Simulation summary

According to r²SCAN, Sr3ScIn4 (P4/mmm) has an unscreened free-electron (Drude) plasma energy of 4.27 eV, a smallest eigenvalue of the unscreened plasma frequency tensor of 3.28 eV, a position of the lowest plasmon resonance of 10.67 eV, a plasmonic FOM (−Re ε/Im ε) at 633 nm of 0.42, a solar absorptivity of the opaque material of 39 % and a light transmittance τ_v of a 10 nm layer of 32 %.

At the HSE level, Zn3SSe2 (P3m1) (remark: doubtful: it includes the strain energy of another functional's geometry) shows a heat of formation of -0.88 eV per atom.

According to HSE, an As–C defect pair (As_Si–C_i) in 4H-silicon carbide (remark: shallow levels aren't counted) has a highest stable q of 3 e and a most negative stable charge state of -1 e.

According to r²SCAN, In2TeSSe (Cc) has an atomic volume of 35.4 Å³ per atom.

According to r2SCAN+U, Ti2O3F (Pmn21) has a theoretical density of 4.11 g/cc. In the lab, Ti2O3F (rutile, P42/mnm) shows a density of 4.26 g/cm³ (X-ray density, X-ray cell).

At the Boltzmann equation in the hybrid HSE06 level, La2O2(O2) (C2/m) shows a relative coherence contribution to the lattice thermal conductivity at 300 K (BTE, HSE06) of 2.42 %, a ratio of κ_L along the most conductive direction to that along the least conductive at 300 K (Boltzmann transport, HSE06) of 1.55, a lowest principal lattice thermal conductivity (LTC) at 300 K from an HSE06 phonon BTE calculation of 5.93 W/m·K, a mean relative phonon linewidth at 300 K (BTE, HSE06) of 2.16 %, an average κ_L at 300 K (HSE06, BTE) of 7.89 W/m·K and a directionally averaged HSE06 κ_L at 300 K with 20 nm grains of 3.4 W/m·K.

At the PBEsol with spin–orbit coupling level, Ti3W (Cmcm) shows a ρ_a(300 K) of 120 micro-ohm cm, a b-axis resistivity at 300 K of 120 micro-ohm cm and a resistivity ρ_c at T = 300 K of 120 micro-ohm cm.

At the r²SCAN level, Zr2Pt2Zn3 (C2/m) shows a R at λ = 450 nm of 46 %, a R at λ = 550 nm of 50 %, a R at λ = 633 nm of 54 % and a R at λ = 650 nm of 55 %.